First-principles data

- PdCaF4 (space group P21/c, No. 14): r2SCAN meta-GGA TN 71 K, magnetic transition temperature (MFA) 140 K, paramagnetic Curie–Weiss temperature -143 K, width of the magnon spectrum 37 meV, highest magnon speed 15 km/s, minimum spin-wave velocity 2.4 km/s
- MgSrP3O2N5 (space group P21/c, No. 14), Mg-site Mn: r²SCAN with HSE06 band edges full width at half maximum of the emission band at 300 K for electron capture at charge +1 0.74 eV
- HgCu2SiSe3S (space group Cm, No. 8), conduction-band electrons: r²SCAN with spin–orbit coupling (remark: The undoped crystal's own electrons and holes change the coefficient by 10 μV/K or more up to 10¹⁸ per cm³ at 600 K and up to 10¹⁹ at 900 K, and the second set's often at heavier doping and lower temperature too. Those values hang on the gap, and on giving electrons and holes the same relaxation time. r2SCAN usually makes a gap too narrow. HSE06 gives these bands a gap of 1.05 eV) 900 K Seebeck coefficient when doped to 1e+18 carriers per cubic centimeter -162 uV/K, 900 K Seebeck coefficient when doped to 1e+19 carriers per cubic centimeter -197 uV/K, 900 K Seebeck coefficient when doped to 1e+20 carriers per cubic centimeter -143 uV/K
- CuBaSi2 (space group Cmcm, No. 63): PET-OMat-S (machine-learned potential) lowest zone-center optical phonon frequency (negative if imaginary) -78.52 cm⁻¹